Calculations on HgZn3Te4 (mercury zinc telluride) in Cm with hybrid DFT (HSE06) yield a unit cell volume of 488.7 Å³ and a number of formula units Z of 2.
With DFT (r2SCAN), we obtain for UCoGa in P-62m (remark: doubtful) a volume of the unit cell of 149.7 Å³ and a number of formula units Z of 3.
Calculations on Mn2Co3 in R-3m with DFT (r2SCAN) yield a volume of the unit cell (hexagonal axes) of 179.3 Å³, a number of formula units Z of 3 and a volume per atom of 11.96 Å³.
Calculations on Rb3RuF6 in I4/mmm with PBE+U yield a unit-cell volume of 406.7 Å³, a number of formula units Z of 2 and a volume per atom of 20.34 Å³.
With r2SCAN+rVV10, we obtain for C9H11ClN2O in P-1 a unit cell volume (Z = 2) of 463.7 Å³.
With DFT (r2SCAN), we obtain for Co2In3MnS8 (cobalt indium manganese sulfide) in R-3m a cell volume V (hexagonal axes) of 857.1 Å³ and a number of formula units Z of 3.
With r2SCAN+rVV10, we obtain for FeMo7S16 (iron molybdenum sulfide) in P-6m2 a unit-cell volume of 432.0 Å³ and a number of atoms in the cell of 24.
With DFT (LDA), we obtain for ZrSnS2Se2 in P3m1 a conventional cell volume (6 atoms) of 136.3 Å³ and a volume per atom of 22.72 Å³.
With r2SCAN+SOC, we obtain for Y2Ir2Cu intermetallic in Immm a unit cell volume of 195.2 Å³ and a number of formula units Z of 2.
Calculations on PdCu3 in I4/mmm with MACE-MPA-0 (machine-learned potential) yield a volume of the conventional unit cell of 103.4 Å³ and a number of formula units Z of 2.
With CHGNet 0.3.0 (machine-learned potential), we obtain for ZrB12 (zirconium dodecaboride) in Fm-3m a unit cell volume of 405.7 Å³ and a number of formula units Z of 4.
Calculations on Ti6CN5 in C2/m with GFN1-xTB (tight binding) yield a volume of the conventional unit cell (24 atoms) of 223.2 Å³.
Calculations on ordered CdSe0.6Te0.4 in R3m with DFT (PBEsol) yield a unit cell volume (hexagonal axes, 30 atoms) of 913.8 Å³ and a volume per atom of 30.46 Å³.
With PET-OMat-S (machine-learned potential), we obtain for CoFe intermetallic in Cmmm a unit-cell volume (4 atoms) of 45.57 Å³ and a volume per atom of 11.39 Å³.
Calculations on TaVO5 (tantalum vanadium oxide) in P2_1/m with DFT (LDA) yield a cell volume of 174.5 Å³ and a number of formula units Z of 2.
With DFT (PBEsol), we obtain for LuAg2O4 (lutetium silver oxide) in I4_1/a a cell volume V (28 atoms) of 336.8 Å³ and a volume per atom of 12.03 Å³.
Calculations on NdSiSe3 in P2_1/c with r2SCAN+rVV10 yield a conventional cell volume of 504.4 Å³ and a number of atoms in the cell of 20.
With DFT (r2SCAN), we obtain for NbCo4Pt5 in Pmmm a unit cell volume (Z = 2) of 279.0 Å³.
With PET-OMat-S (machine-learned potential), we obtain for ScB3N4 in P-4m2 a volume of the unit cell of 61.13 Å³ and a number of formula units Z of 1.
With PET-OMat-S (machine-learned potential), we obtain for CdPbAsSb in I212121 a unit cell volume (Z = 4) of 551.4 Å³.
With SevenNet-l3i5 (machine-learned potential), we obtain for CdZn4Se2Te3 in R3m a cell volume V (hexagonal axes) of 853.1 Å³ and a number of atoms in the cell of 30.
With DFT (r2SCAN), we obtain for GdAgSn2 in P4/mmm a unit-cell volume (4 atoms) of 94.96 Å³ and a volume per atom of 23.74 Å³.
Calculations on RbK2Cu3P2 (rubidium potassium copper phosphide) in R-3m with DFT (r2SCAN) yield a volume of the conventional unit cell (hexagonal axes, 24 atoms) of 568.6 Å³ and a volume per atom of 23.69 Å³.
Calculations on TaCrIr10 in C2/m with r2SCAN+rVV10 yield a conventional cell volume of 340.5 Å³ and a number of atoms in the cell of 24.
With DFT (PBE), we obtain for rutile-type calcium bromide a unit cell volume (6 atoms) of 207.0 Å³ and a volume per atom of 34.49 Å³.
With DFT (PBEsol), we obtain for TlGaAlSb3 (thallium gallium aluminum antimonide) in Imm2 a volume of the conventional unit cell (12 atoms) of 376.1 Å³.
With r2SCAN+rVV10, we obtain for CuHg2AsSe4 in Cm a unit cell volume of 416.5 Å³ and a number of atoms in the cell of 16.
With hybrid DFT (HSE06), we obtain for Na4AuHCl2 in P2/m a conventional cell volume of 181.1 Å³ and a number of atoms in the cell of 8.
Calculations on Ca4Pt4Ge3 (calcium platinum germanide) in C2/c with DFT (r2SCAN) yield a unit cell volume (Z = 4) of 902.0 Å³ and a volume per atom of 20.50 Å³.
With r2SCAN+rVV10, we obtain for MgHfN2 (magnesium hafnium nitride) in I4_1/amd a volume of the conventional unit cell (Z = 4) of 177.3 Å³ and a volume per atom of 11.08 Å³.
Calculations on Na2MnIn in F-43m with r2SCANh yield a unit cell volume of 374.2 Å³ and a number of atoms in the cell of 16.
With PET-OMAD-S (machine-learned potential), we obtain for SrSn3Se4 (strontium tin selenide) in Pm-3m a conventional cell volume of 218.2 Å³, a number of atoms in the cell of 8 and a volume per atom of 27.28 Å³.